Simulation summary

At the r²SCAN level, Sc8P3Se4 in C2/m shows a ρ × λ (worst axis) of 28.7 ×10⁻¹⁶ Ω m².